Calculated properties

Q: What does vdW-DF2 give for TaP in I41md (-3.6% uniaxial strain along [001])?
A: The lowest zone-center optical phonon frequency (negative if imaginary) is 127.8 cm^-1.

Task: estimate the SevenNet-0 (machine-learned potential) result for V3CN2 in Ima2.
Answer: lowest zone-center optical phonon frequency (negative if imaginary) 65.13 cm^-1

Task: estimate the r2SCAN result for Rb2CsKAg4Se4 in C2/m.
Answer: lowest zone-center optical phonon frequency (negative if imaginary) 38.37 cm^-1

Q: What does HSE06 give for rock-salt InTe (uniaxially strained by -3% along [111])?
A: The lowest zone-center optical phonon frequency (negative if imaginary) is 78.79 cm^-1.

Task: estimate the PET-OMat-S (machine-learned potential) result for Cs2LaBiS4 in P2/m.
Answer: lowest zone-center optical phonon frequency (negative if imaginary) 12.33 cm^-1

Q: What does HSE06+D3 give for SiCl4 in I-42m (lattice parameters set to SiBr4 values)?
A: The lowest zone-center optical phonon frequency (negative if imaginary) is 17.26 cm^-1.

Task: estimate the HSE06 result for Y3Rh2Ag in P4/mmm (+0.75% (001) biaxial strain).
Answer: lowest zone-center optical phonon frequency (negative if imaginary) 55.99 cm^-1

Q: What does PBEsol give for Ag2CdGeS4 in I-42m (uniaxially strained by -1% along [100])?
A: The lowest zone-center optical phonon frequency (negative if imaginary) is 35.58 cm^-1.

Task: estimate the PBEsol result for Ti2Pd3Ag in P4mm.
Answer: lowest zone-center optical phonon frequency (negative if imaginary) 89.02 cm^-1

Task: estimate the PBEsol result for Hf2V3Co in R-3m (uniaxially strained by -1% along [11-20]).
Answer: lowest zone-center optical phonon frequency (negative if imaginary) 111.2 cm^-1

Q: What does r2SCAN give for LiNbO3-type ZnTiO3 in R3c?
A: The lowest zone-center optical phonon frequency (negative if imaginary) is 127.2 cm^-1, the ⟨ε_∞⟩ is 5.519, the directionally averaged long-wavelength refractive index is 2.349 and the Δn (n_e − n_o) is -0.145.

Q: What does PET-OMat-S+D3(BJ) (machine-learned potential) give for δ-GaSe?
A: The lowest zone-center optical phonon frequency (negative if imaginary) is 12.59 cm^-1.

Q: What does vdW-DF3-opt1 give for GeAs2S2Te2 in R3m?
A: The lowest zone-center optical phonon frequency (negative if imaginary) is 24.44 cm^-1.

Q: What does GFN1-xTB (tight binding) give for WNbZrSnS8 in P-1?
A: The lowest zone-center optical phonon frequency (negative if imaginary) is -41.27 cm^-1.

Task: estimate the PBEsol result for WO3 in P-42_1m (-1.5% (100) biaxial strain).
Answer: lowest zone-center optical phonon frequency (negative if imaginary) 55.51 cm^-1

Task: estimate the WC result for MgCu4Tl in F-43m.
Answer: lowest zone-center optical phonon frequency (negative if imaginary) 90.32 cm^-1

Task: estimate the N12 result for RbCaH2F in P4/mmm (uniaxially strained by +0.8% along [100]).
Answer: lowest zone-center optical phonon frequency (negative if imaginary) 63.38 cm^-1, ⟨ε_∞⟩ 2.744 and directionally averaged long-wavelength refractive index 1.657

Task: estimate the PET-OMat-S (machine-learned potential) result for HgSnSeTe in P3m1.
Answer: lowest zone-center optical phonon frequency (negative if imaginary) 14.50 cm^-1

Task: estimate the PET-OMat-S (machine-learned potential) result for BaCaZnCd in F-43m.
Answer: lowest zone-center optical phonon frequency (negative if imaginary) 63.71 cm^-1

Task: estimate the PET-OMat-S (machine-learned potential) result for TaGeAs in I4mm.
Answer: lowest zone-center optical phonon frequency (negative if imaginary) 154.3 cm^-1

Task: estimate the LDA result for YSbO4 in Cmmm.
Answer: lowest zone-center optical phonon frequency (negative if imaginary) 90.94 cm^-1

Task: estimate the PBEsol result for Ba4MgS5 in R-3m.
Answer: lowest zone-center optical phonon frequency (negative if imaginary) 45.44 cm^-1, ⟨ε_∞⟩ 5.368, directionally averaged long-wavelength refractive index 2.317 and Δn (n_e − n_o) 0.006

Q: What does PBEsol give for CaCoPdGe2 in I-4m2?
A: The lowest zone-center optical phonon frequency (negative if imaginary) is 111.2 cm^-1.

Task: estimate the BEEF-vdW result for SrCaSb in I4/mmm (P = 4 GPa).
Answer: lowest zone-center optical phonon frequency (negative if imaginary) 64.95 cm^-1